We ran r2SCAN shifted to the HSE06 gap on trigonal Nb1 O6 Sr1 V1 in P3 and found that its refractive index at long wavelengths is 2.10, its electronic permittivity is 4.40, its refractive index at 589 nm is 2.17, its birefringence at long wavelengths is 0.271, its birefringence at 589 nm is 0.312 and its Abbe number is 21.
We ran r2SCAN+rVV10 shifted to the HSE06 gap on rhombohedral Br6 Cs2 Li1 Sc1 in R-3m and found that its refractive index at long wavelengths is 1.84, its electronic permittivity is 3.37, its refractive index at 589 nm is 1.88, its birefringence at long wavelengths is 0.005, its birefringence at 589 nm is 0.006 and its Abbe number is 26.
When FrRb5Zn2O5 in Cm is calculated with r2SCAN shifted to the HSE06 gap, the refractive index at long wavelengths is 1.78, the electronic permittivity is 3.17, the refractive index at 589 nm is 1.84, the birefringence at long wavelengths is 0.064, the birefringence at 589 nm is 0.093 and the Abbe number is 15.
We ran r2SCAN+rVV10 shifted to the HSE06 gap on triclinic Br8 Pu1 Rb1 Sn2 in P-1 and found that its refractive index at long wavelengths is 1.91, its electronic permittivity is 3.67, its refractive index at 589 nm is 1.96, its birefringence at long wavelengths is 0.069, its birefringence at 589 nm is 0.081 and its Abbe number is 26.
We ran r2SCAN shifted to the HSE06 gap on tetragonal sodium zinc trihydroxide (NaZn(OH)3) in P42bc and found that its refractive index at long wavelengths is 1.57, its electronic permittivity is 2.46, its refractive index at 589 nm is 1.59, its birefringence at long wavelengths is 0.015, its birefringence at 589 nm is 0.016 and its Abbe number is 52.
We ran r2SCAN shifted to the HSE06 gap on AgPd2F5 in C2/m and found that its refractive index at long wavelengths is 1.89, its electronic permittivity is 3.56, its refractive index at 589 nm is 1.97, its birefringence at long wavelengths is 0.086, its birefringence at 589 nm is 0.097 and its onset of direct absorption at 1 per μm is 2.59 eV.
When monoclinic Cr2 Li3 Pu1 Se6 in C2/m is calculated with r2SCAN shifted to the HSE06 gap, the refractive index at long wavelengths is 2.83, the electronic permittivity is 8.02, the refractive index at 589 nm is 3.02, the birefringence at long wavelengths is 0.329, the birefringence at 589 nm is 0.489 and the onset of direct absorption at 1 per μm is 1.57 eV.
We ran r2SCAN+rVV10 shifted to the HSE06 gap on monoclinic Na1 S3 U1 in P21/m and found that its refractive index at long wavelengths is 2.36, its electronic permittivity is 5.57, its refractive index at 589 nm is 2.59, its birefringence at long wavelengths is 0.328, its birefringence at 589 nm is 0.434 and its onset of direct absorption at 1 per μm is 2.53 eV.
We ran r2SCAN shifted to the HSE06 gap+SOC on triclinic C8H12BiCu2I5N4 in P-1 and found that its refractive index at long wavelengths is 2.07, its electronic permittivity is 4.30, its refractive index at 589 nm is 2.31, its birefringence at long wavelengths is 0.108, its birefringence at 589 nm is 0.358 and its onset of direct absorption at 1 per μm is 2.33 eV.
When Rb2Cu2SeS in Amm2 is calculated with r2SCAN+rVV10 shifted to the HSE06 gap, the refractive index at long wavelengths is 2.04, the electronic permittivity is 4.16, the refractive index at 589 nm is 2.21, the birefringence at long wavelengths is 0.444, the birefringence at 589 nm is 0.726 and the onset of direct absorption at 1 per μm is 2.65 eV.
We ran r2SCAN shifted to the HSE06 gap on monoclinic Ag6 Cu1 F8 in C2/m and found that its refractive index at long wavelengths is 1.83, its electronic permittivity is 3.34, its refractive index at 589 nm is 1.89, its birefringence at long wavelengths is 0.043, its birefringence at 589 nm is 0.040 and its onset of direct absorption at 1 per μm is 2.91 eV.
When trigonal As2 Sr1 Zn2 in P-3m1 is calculated with r2SCAN shifted to the HSE06 gap, the refractive index at long wavelengths is 3.17, the electronic permittivity is 10.0, the refractive index at 589 nm is 3.81, the birefringence at long wavelengths is 0.083, the birefringence at 589 nm is 0.182 and the onset of direct absorption at 1 per μm is 1.75 eV.
When AlSiSe3 in P-31m is calculated with r2SCAN+rVV10 shifted to the HSE06 gap, the refractive index at long wavelengths is 2.69, the electronic permittivity is 7.24, the refractive index at 589 nm is 2.89, the birefringence at long wavelengths is 0.386, the birefringence at 589 nm is 0.488 and the onset of direct absorption at 1 per μm is 2.99 eV.
We ran r2SCAN+U shifted to the HSE06 gap on triclinic Ca3 O12 Si3 V2 in P-1 and found that its refractive index at long wavelengths is 1.80, its electronic permittivity is 3.25, its refractive index at 589 nm is 1.83, its Abbe number is 38, its onset of direct absorption at 1 per μm is 3.21 eV and its computed onset above band gap is 0.20 eV.
We ran r2SCAN+rVV10 shifted to the HSE06 gap on hexagonal ordered W0.75Mo0.25Te0.5Se1.5 in P-6m2 and found that its refractive index at long wavelengths is 3.61, its electronic permittivity is 13.0, its refractive index at 589 nm is 4.14, its birefringence at long wavelengths is 0.745, its birefringence at 589 nm is 1.014 and its onset of direct absorption at 1 per μm is 1.60 eV.
When trigonal Br3 Er2 H2 I1 in P3m1 is calculated with r2SCAN+rVV10 shifted to the HSE06 gap, the refractive index at long wavelengths is 2.16, the electronic permittivity is 4.66, the refractive index at 589 nm is 2.23, the birefringence at long wavelengths is 0.059, the birefringence at 589 nm is 0.073 and the Abbe number is 22.
We ran r2SCAN+U shifted to the HSE06 gap on KCe(CO3)2 in C2/c and found that its refractive index at long wavelengths is 1.61, its electronic permittivity is 2.58, its refractive index at 589 nm is 1.62, its birefringence at long wavelengths is 0.114, its birefringence at 589 nm is 0.119 and its Abbe number is 66.
We ran r2SCAN shifted to the HSE06 gap on rhombohedral F12 Ru1 Tl2 Zn3 in R-3m and found that its refractive index at long wavelengths is 1.63, its electronic permittivity is 2.66, its refractive index at 589 nm is 1.66, its birefringence at long wavelengths is 0.012, its birefringence at 589 nm is 0.018 and its onset of direct absorption at 1 per μm is 2.60 eV.